DFT results

Compound & Symmetry & Theory & Result \\
\hline
As2 Ga2 O1 Rb2 & C2/m & DFT (PBEsol) & G_VRH 21.79 GPa; Young's modulus (Voigt–Reuss–Hill average) 53.42 GPa; highest Γ-point phonon frequency of the simulation cell 613.8 cm⁻¹; VRH Poisson's ratio 0.226; polycrystalline P-wave velocity 3.615 km/s; speed of sound (shear waves, polycrystal) 2.152 km/s \\
O4 Pd2 Pr1 & I41/a & r2SCAN meta-GGA & closest Pd–O contact distance 2.00 Å; closest Pr–O contact distance 2.45 Å \\